formula, symmetry, method, result
MoHf2As6, "C222, no. 21", PET-OMAD-S (machine-learned potential), unit-cell volume (Z = 2) 304.5 Å³
SnNpHgI6, "P312, no. 149", r2SCAN+rVV10, unit-cell volume 405.3 Å³; number of atoms in the cell 9
Co8Mn4VTa3, "Pm-3m, no. 221", MACE-MPA-0 (machine-learned potential), unit-cell volume (Z = 1) 207.4 Å³; volume per atom 12.96 Å³
Ga2Te3Se2, "C2/m, no. 12", PET-OMAD-S+D3(BJ) (machine-learned potential), unit-cell volume (Z = 2) 357.9 Å³
LiBi, P4/mmm, PET-OMAD-S (machine-learned potential), unit-cell volume (2 atoms) 46.18 Å³
ZrTe2O6, "Pa-3, no. 205", PBE0, unit-cell volume 702.7 Å³; number of formula units Z 4
BaSrZrTiO6, Pmmm, rigid-ion Morse (force field), unit-cell volume (10 atoms) 134.9 Å³
PbHgCs2Cl6, "Fm-3m, no. 225", PET-MAD-S 1.6 (machine-learned potential), unit-cell volume (Z = 4) 1324 Å³
Ca2MgAg4In3, P-4m2, DFT-LDA, unit-cell volume (10 atoms) 222.1 Å³
TiInCuTe3, "P2_1/m, no. 11", r2SCAN meta-GGA, unit-cell volume (Z = 2) 323.5 Å³; volume per atom 26.96 Å³
FeSi-type RuSi, "P2_13, no. 198", PET-OMat-S (machine-learned potential), unit-cell volume 106.0 Å³; number of atoms in the cell 8; volume per atom 13.26 Å³
β-Nb2C, P-31m, MACE-MPA-0 (machine-learned potential), unit-cell volume 127.8 Å³; number of atoms in the cell 9